Simulation summary

At the BEEF-vdW level, Zr-site Hf (Hf_Zr) in hexagonal ZrNbN2 (P6_3mc, #186) (25% Hf substitution) shows a mean density of states in a window of roughly ±0.4 eV centred on EF of 0.380 states/eV per atom.